formula & space group & system & theory & remark & substitution energy [eV] \\
\hline
Cu4IrTa & No. 216 & Ag replacing Cu, sublattice concentration 1/16 & MACE-MPA-0 (machine-learned potential) & - & 1.33 \\
FeGa3 & No. 136 & S replacing Ga (3-fold site), sublattice concentration 1/24 & r²SCAN+rVV10 & doubtful: it includes the strain energy of another functional's geometry & 0.39 \\
C5GeSi6 & No. 6 & N replacing C (site 3 of 5), sublattice concentration 1/10 & SG4 & doubtful: it includes the strain energy of another functional's geometry & -0.36 \\
2H-CuO2Y & No. 194 & H replacing O, sublattice concentration 1/16 & DFT-r2SCAN & - & 5.79 \\
O4TaTi & No. 35 & Zr replacing Ti (site 2 of 3), sublattice concentration 1/6 & DFT-r2SCAN & - & -0.52 \\
chalcopyrite AlCuS2 & - & Pb replacing Al, sublattice concentration 1/8 & SCAN & doubtful: it includes the strain energy of another functional's geometry & 3.47 \\
B4Ta3 & No. 71 & S replacing B (3-fold site), sublattice concentration 1/20 & DFT (LDA) & doubtful: it includes the strain energy of another functional's geometry & 4.68 \\
Ni3Bi2Se2 & C2/m & Al substituting for Ni (site 1 of 3), 1 in 12 & DFT-PBEsol & - & 0.52 \\
CaMoO4 & I41/amd & Nb substituting for Mo, 1 in 6 & r²SCAN+rVV10 & - & 1.02 \\
Al3Cu8Ni & No. 5 & Au replacing Cu (site 5 of 5), sublattice concentration 1/32 & r²SCAN+SOC & doubtful: it includes the strain energy of another functional's geometry & -0.07 \\
IrNZr3 & No. 63 & Nb replacing Zr (15-fold site), sublattice concentration 1/18 & SG4 & doubtful: it includes the strain energy of another functional's geometry & 0.72 \\
zinc-blende GaP & F-43m & Mo substituting for Ga, 1 in 16 & DFT-r2SCAN & - & 2.42 \\
Ga2NSc6 & No. 225 & Hg replacing Ga, sublattice concentration 1/8 & DFT-HSE06 & - & -0.04 \\
HfLa2O5 & No. 63 & Y replacing La, sublattice concentration 1/8 & DFT-r2SCAN & - & -0.37 \\
Cu3LaO4 & No. 223 & Zn replacing Cu, sublattice concentration 1/12 & DFT-r2SCAN & - & -0.95 \\
B2Ir5Mg2Ti & No. 127 & Ag replacing Ir (4-fold site), sublattice concentration 1/20 & BEEF-vdW & doubtful: it includes the strain energy of another functional's geometry & 2.36 \\
Al3Ca3Sn2Zn & No. 157 & Ge replacing Sn, sublattice concentration 1/12 & PET-MAD-S 1.6 (machine-learned potential) & - & -0.20 \\
Cu4Pd & No. 84 & Li replacing Cu (site 2 of 4), sublattice concentration 1/32 & PET-MAD-S 1.6 (machine-learned potential) & - & -0.52 \\
rock-salt GaTe & - & I replacing Te, sublattice concentration 1/16 & optB88-vdW & doubtful: it includes the strain energy of another functional's geometry & -0.43 \\
LaLuO3 & Pnma & Y substituting for Lu, 1 in 8 & DFT-r2SCAN & - & 0.13 \\
NbSb4V & No. 8 & W replacing Nb, sublattice concentration 1/6 & DFT-r2SCAN & - & 1.61 \\
Cd3HgTe4 & Amm2 & As substituting for Te (next to 4 Cd), 1 in 16 & mBEEF & doubtful: it includes the strain energy of another functional's geometry & 1.53 \\
MoTaW6 & No. 65 & Cr replacing Mo, sublattice concentration 1/4 & DFT-PBEsol & - & 0.51 \\
Ba4NiO8Sb & No. 10 & Sr replacing Ba (site 2 of 2), sublattice concentration 1/8 & DFT-HSE06 & doubtful: it includes the strain energy of another functional's geometry & -0.08 \\
ordered In0.2Al0.8P0.2As0.8 & No. 44 & Ga replacing Al (site 2 of 4), sublattice concentration 1/20 & DFT-r2SCAN & - & 0.37 \\
pyrite-type O2Zn & - & In replacing Zn, sublattice concentration 1/16 & DFT (LDA) & doubtful: it includes the strain energy of another functional's geometry & 0.25 \\
1T-PtSe2 & - & Sb replacing Pt, sublattice concentration 1/9 & PET-OMAD-S (machine-learned potential) & doubtful: it includes the strain energy of another functional's geometry & 0.77 \\
Cl5Cs2Sc & No. 123 & S replacing Cl (6-fold site), sublattice concentration 1/20 & DFT-HSE06 & doubtful: it includes the strain energy of another functional's geometry & 2.97 \\
tetragonal SrTiO3 & I4/mcm & Cd substituting for Ti, 1 in 8 & optB86b-vdW & doubtful: it includes the strain energy of another functional's geometry & 10.25 \\
N3W2 & No. 8 & Sn replacing W (site 1 of 3), sublattice concentration 1/12 & r²SCAN+rVV10 & - & 7.60 \\
Li2B2S5 & Cmcm & Ge substituting for B, 1 in 8 & DFT-PBEsol & - & 1.61 \\
BaPdSr2 & No. 63 & Ca replacing Sr, sublattice concentration 1/12 & DFT-r2SCAN & - & -0.04 \\